DFT results

With r²SCAN+rVV10, we obtain for TiS3 [P21/m] a total spin moment per formula unit of 0.00 μB.

With WC, we obtain for V₂Co₃ [No. 139] (remark: another spin order may be lower) a total spin moment per formula unit of 1.86 μB.